Sr6Sc2Al4O15 (C2), Zr on Sc's site by DD-RSH-CAM -> E(+/−) - E_VBM 6.51 eV, E_CBM - E(+/−) 0.95 eV
FRhS (P3m1), H_i by DD-RSH-CAM -> E(+/0) - E_VBM 1.97 eV, donor ionization energy (+/0) 0.41 eV, acceptor ionization energy (0/−) 2.36 eV, E_CBM - E(0/−) 0.02 eV
orthorhombic AgTmSe₂ (P2₁2₁2₁), antisite Tm on the Ag sublattice by HSE06 (remark: further charges may be stable; 4f levels left out) -> E(2+/+) - E_VBM 1.69 eV, E_CBM - E(2+/+) 0.37 eV
P2PtSi3 (P1), V_Si, Wyckoff site 1a, x = 0.2, y = 0.74, z = 0.84 by DD-RSH-CAM (remark: further charges may be stable) -> E(2+/0) - E_VBM 0.00 eV, E_CBM - E(2+/0) 0.80 eV, acceptor ionization energy (0/−) 0.34 eV, E_CBM - E(0/−) 0.46 eV, E(−/2−) - E_VBM 0.67 eV, E_CBM - E(−/2−) 0.13 eV
HfOS (P213), H_i by HSE06 -> E(+/−) - E_VBM 2.95 eV, E_CBM - E(+/−) 1.06 eV
HfNa2O7Si2 (P-1), H_i by r²SCAN with HSE06 band edges -> E(+/−) - E_VBM 4.33 eV, E_CBM - E(+/−) 2.14 eV
AsMgPSi (Cc), O_As by HSE06 -> E(+/0) - E_VBM 0.95 eV, donor ionization energy (+/0) 0.92 eV, acceptor ionization energy (0/−) 1.25 eV, E_CBM - E(0/−) 0.62 eV
4H-SiC (P63mc), Ti on Si's site next to a vacancy of Si by r2SCAN (remark: Ti_Si–v_Si can rearrange into a lower defect) -> E(2−/3−) - E_VBM 2.26 eV
molybdenum nitride (MoN2) (P63/mmc), H_i by HSE06 -> E(+/0) - E_VBM 1.52 eV, donor ionization energy (+/0) 0.05 eV
kesterite AgCuSe4SnZn, Al_Zn by r²SCAN+rVV10 with HSE06 band edges -> E(+/0) - E_VBM 0.78 eV, donor ionization energy (+/0) 0.01 eV
ordered ZnTe0.125Se0.875 (F-43m), Er_Zn, 16e Wyckoff site, (x, y, z) = (0.62, 0.62, 0.62) by HSE06 (remark: further charges may be stable; 4f levels left out) -> E(+/0) - E_VBM 2.05 eV, donor ionization energy (+/0) 0.02 eV
BaO17Si5Y4 (P21/m), K_Ba by HSE06 (remark: further charges may be stable) -> acceptor ionization energy (0/−) 0.76 eV, E_CBM - E(0/−) 5.88 eV